Simulation summary

formula & space group & system & theory & remark & electron band mass [m₀] \\
\hline
Al3NP2 & Imm2 & - & PBEsol & doubtful: the gap is so narrow that the bands may be inverted & 0.34 \\
C$_{24}$H$_{22}$N$_4$O$_8$S$_2$ & P-1, no. 2 & - & r2SCAN+rVV10 & - & 31.00 \\
CsIr(SO$_{4}$)$_{2}$ & C2/m, No. 12 & - & r²SCAN & - & 1.80 \\
C$_5$H$_{11}$F$_4$N$_2$P & P-1, no. 2 & - & r2SCAN+rVV10 & - & 2.00 \\
PdMgLi$_2$O$_4$ & P2/m, no. 10 & - & r²SCAN & - & 1.40 \\
ZrHf$_3$O$_8$ & I-42m, no. 121 & biaxial ε$_∥$ = +1%, (001) plane & LDA & - & 0.78 \\
TiPaFe$_2$O$_6$ & P1, no. 1 & - & r2SCAN+U & - & 29.00 \\
Y$_2$Cl$_2$I$_3$Br & P1, no. 1 & - & HLE16 & doubtful & 2.83 \\
Al$_2$NP & Pmc2$_1$, no. 26 & - & WC & - & 0.25 \\
C$_4$H$_5$NO$_4$Se & P-1, no. 2 & - & HSE06+D3(BJ) & - & 2.20 \\
IrKHCl$_6$ & P1, no. 1 & - & r2SCAN+rVV10 & - & 2.70 \\
Pb$_3$As$_2$Te$_6$ & R-3m, no. 166 & - & r2SCAN+rVV10 & - & 0.42 \\